Computed values

PET-OMAD-S (machine-learned potential) predicts that cubic spinel Ge3N4 (+2% [001] uniaxial strain) has a softest optical mode frequency at q = 0 (negative if unstable) of 141.4 1/cm.
r²SCAN+rVV10 gives La7PCl12 (space group R-3) a density of states effective mass for electrons of 4.5 mₑ, a conduction band effective density of states Nc at 300 K of 2.4e+20 cm^-3, a gap to the next-higher conduction band of 0.34 eV, a valence-band hole effective mass of 0.85 mₑ, a hole density-of-states effective mass of 2.2 mₑ and an effective density of states at the valence band edge at 300 K of 7.9e+19 cm^-3.